First-principles data

Compound  Symmetry  Method  Result
Ge  P43212  MACE-MPA-0 (machine-learned potential)  unit cell volume (12 atoms) 263.5 Å³
Gd6PuO12  R-3  DFT (r2SCAN)  unit cell volume (hexagonal axes) 831.1 Å³; number of atoms in the cell 57
PbZnSSe  P6₃mc  DFT (r2SCAN)  volume of the conventional unit cell (Z = 2) 226.6 Å³
YGaO3  P63/mmc  SevenNet-l3i5 (machine-learned potential)  volume of the conventional unit cell 128.1 Å³; number of formula units Z 2
Hf9W4Fe  P63/mmc  DFT (r2SCAN)  unit cell volume (28 atoms) 550.8 Å³
Rb₄P₂₁I  Cmcm  r²SCAN+rVV10  volume of the conventional unit cell 2850 Å³; number of formula units Z 4
Zn3Te2Se  Cc  r²SCAN+rVV10  unit cell volume 626.9 Å³; number of atoms in the cell 24
HfZr2TiO8  Pmm2  SevenNet-0+D3(BJ) (machine-learned potential)  unit cell volume 131.0 Å³; number of formula units Z 1
Ca₂Pt₂Li  Immm  DFT (r2SCAN)  cell volume V 207.5 Å³; number of formula units Z 2
Mg2LaHg2  Fmmm  DFT (r2SCAN)  unit-cell volume 506.0 Å³; number of atoms in the cell 20
ScAl₃N₄  P4̄3m  optB86b-vdW  cell volume 91.96 Å³; number of formula units Z 1
SnGe2Si13  P-42m  DFT (PBEsol)  cell volume V 337.8 Å³; number of formula units Z 1
MgRuO₃  R3c  DFT (PBE)  volume of the unit cell (hexagonal axes, 30 atoms) 317.9 Å³
Au₅Sn₄Bi  P3m1  DFT (PBEsol)  volume of the unit cell (10 atoms) 236.0 Å³
ordered Cs₀.₆Li₀.₄F  I4/mmm  DFT (r2SCAN)  unit cell volume 375.0 Å³; number of atoms in the cell 20; volume per atom 18.75 Å³
TaSnTe₄  P2/m  rVV10  volume of the conventional unit cell 191.5 Å³; number of formula units Z 1; volume per atom 31.91 Å³
ZnSiSb₂  R3m  r²SCAN+D4  volume of the conventional unit cell (hexagonal axes, Z = 3) 328.7 Å³
Y3P2Se  P-3m1  DFT (r2SCAN)  volume of the unit cell 139.7 Å³; number of atoms in the cell 6
TcPt4  R-3m  DFT (r2SCAN)  unit cell volume (hexagonal axes, 30 atoms) 451.5 Å³
Ag3Sn  I4/mmm  DFT (r2SCAN)  unit cell volume (8 atoms) 151.0 Å³
pyrite-type titanium(IV) oxide  Pa3̄  DFT (PBEsol)  cell volume (12 atoms) 114.0 Å³; volume per atom 9.498 Å³
Sr₄SnS₅  I4/m  DFT (PBEsol)  volume of the conventional unit cell 524.2 Å³; number of atoms in the cell 20
LuMg7  P-43m  DFT (r2SCAN)  cell volume V 752.3 Å³; number of formula units Z 4
fluorite plutonia  -  r²SCAN+U  unit cell volume (Z = 4) 158.4 Å³